## tetragonal CaB₂C₂ in I4/mcm
G0W0 with the Wannier-Mott model (from r2SCAN) results
remark: with the binding by the Wannier-Mott model
lowest direct exciton energy (G0W0+BSE): 1.57 eV